Q: What does r²SCAN+rVV10 with HSE06 band edges give for the v_Se defect in Ag2HgGeTe3Se (Cm, no. 8) (in the growth environment that most promotes this defect) (remark: further charges may be stable)?
A: The formation energy at the VBM for charge state 0 is 1.26 eV.